First-principles data

crystal; symmetry; case; functional; result; experiment
gurimite (barium orthovanadate) (Ba3V2O8); -; -; r2SCAN; "vibrational contribution to the entropy at 50 K 42 J/(mol K); vibrational contribution to the entropy at 100 K 117 J/(mol K); vibrational contribution to the entropy at 200 K 243 J/(mol K); vibrational contribution to the entropy at 298 K 337 J/(mol K); vibrational contribution to the entropy at 600 K 533 J/(mol K); vibrational contribution to the entropy at 1000 K 690 J/(mol K)"; -
Ti2AlN; P63/mmc; -0.75% biaxial strain in the (11-20) plane; PBEsol+DMFT; electronic specific-heat coefficient γ 5.556 mJ/(mol K²); unstrained Ti2AlN (MAX phase, P63/mmc): Sommerfeld coefficient 5.92 mJ/(mol K²) (low-temperature heat capacity)